(101)-oriented SrNdCuS₃ surface (space group Pnma), Cu termination above S and S by DFT (r2SCAN) → outer atoms move out from slab middle (Cu) -0.37 Å
(011)-oriented AgScSnS₄ surface (space group Imma), a half layer of Sn termination above Ag by DFT (r2SCAN) → outer atoms move out from slab middle (Sn) -0.05 Å
white tin (Sn), (100)-oriented surface, Sn termination above Sn by DFT (r2SCAN) → outer atoms move out from slab middle (Sn) -0.08 Å
(101̄0)-oriented Cs₂CeCl₆ surface (space group P3̄m1), CsCl termination above 2 Cl by r2SCAN+rVV10 → outer atoms move out from slab middle (Cl) -0.02 Å, outer atoms move out from slab middle (Cs) -0.28 Å